Computed values

## SrZnV2O7 [P21/c]
r²SCAN results
lattice vibrational entropy at 50 K: 18 J/(mol K)
lattice vibrational entropy at 100 K: 65 J/(mol K)
lattice vibrational entropy at 200 K: 158 J/(mol K)
lattice vibrational entropy at 298 K: 233 J/(mol K)
lattice vibrational entropy at 600 K: 394 J/(mol K)
lattice vibrational entropy at 1000 K: 526 J/(mol K)

## CrPt6Zn [P4/mmm]
r²SCAN results
energy above the hull (EAH): 0.0 meV/atom
atomisation energy per atom: 5.24 eV atom⁻¹
DOS at E$_{F}$: 1.20 per eV per atom
unrenormalised electronic heat capacity coefficient: 22.64 mJ/(mol K²)
mass per unit volume: 18.1 g/cm^3
SOC-corrected formation energy: -0.342 eV atom⁻¹